Calculated properties

r2SCAN0 gives BaCu2GeS3Se (P1) ((100) biaxial strain, ε∥ = +2%, ε⊥ = 0) a theoretical minimum direct band gap of 2.927 eV.
rVV10 gives Pb incorporated on the In sublattice in InSnGaF6 (P3) (doped with 25% lead) (remark: doubtful) a c-axis lattice parameter of 4.856 Å.
DFT (r2SCAN) predicts that La2Ta2O5Se2 (I4/mmm) has a wavelength of the reflectance dip of 650 nm and a reflectance at the local minimum of the reflection spectrum of 7 %.
Experimentally, NaVO3 (C2/c) has a density of 2.91 g/cm³ (α, monoclinic, single crystal, directly measured). DFT (r2SCAN) gives α-NaVO3 (C2/c) a ΔE_hull of 0.0 meV per atom, an atomisation energy per atom of 5.36 eV per atom and a calculated density of 2.92 g/cc.
HSE03 gives FeSbO4 (I4_1md) (-2.4% (001) biaxial strain) (remark: doubtful: the result may have an error that comes from the set-up or the analysis) a maximum spin magnetic moment on a single atom of 4.127 μ_B.
DFT (r2SCAN) predicts that ZnSc2F8 (C2/m) has a ΔE_hull of 35 meV per atom, an atomisation energy per atom of 5.27 eV per atom and a calculated density of 3.83 g/cc.
r2SCAN+U gives SrNi2F8 (C2) (300 K) a frequency at 50% cumulative lattice thermal conductivity of 56 cm-1 and a frequency at 90% cumulative lattice thermal conductivity of 329 cm-1.
r2SCAN+rVV10 predicts that SrCoP (P4/nmm) has a magnetic moment of 0.18 μB/atom.
r2SCAN+rVV10 gives C16H12CdN10S2 (P-1) a theoretical electronic band gap of 3.28 eV.
hybrid DFT (HSE06) predicts that interstitial Zn in wurtzite ZnSe (P63mc) (remark: further charges may be stable) has an ε(+/2+) − Ev of 1.48 eV, an Ec − ε(+/2+) of 0.98 eV, an ε(0/+) − Ev of 1.88 eV and an Ec − ε(0/+) of 0.57 eV.
DFT-PBEsol gives TiCu2Al (P6_3/mmc) a lowest zone-center optical phonon frequency (negative if imaginary) of 113.3 cm-1, a ρph(300 K) in the ab plane of 30.69 μΩ·cm, a ρph(300 K) along c of 25.04 μΩ·cm, an e-ph coupling constant of 0.234 and an electron MFP at 300 K of 7.170 nm.
DFT (r2SCAN) predicts that Zr2CN (P4/mmm) has an elastic tensor component C11 of 485 GPa, an elastic tensor component C12 of 144 GPa, an elastic tensor component C13 of 112 GPa, an elastic tensor component C33 of 529 GPa, an elastic tensor component C44 of 173 GPa and an elastic tensor component C66 of 202 GPa.
MACE-MPA-0 (machine-learned potential) predicts that HgMn3STe3 (C2) has a mean atomic volume of 31.3 Å³ per atom.
hybrid DFT (HSE06) gives CoSn4 (P4/nbm) (-0.5% (001) biaxial strain) a theoretical electronic band gap of 0.00 eV.
DFT (r2SCAN) gives InSbO4 (I4_1md) a magnetic moment of 0.00 μB/atom.
DFT (r2SCAN) predicts that CuAl2PN4 (Pmc2_1) has a calculated density of 4.25 g/cc, an energy above the convex hull of competing phases of -44 meV per atom and an atomisation energy per atom of 5.20 eV per atom.